Simulation summary

C₃₄H₄₄ in P1̄, pressure: 1.5 GPa by HISS => theoretical smallest direct gap 2.249 eV, hole mass (harmonic mean over directions) 5.297 m_e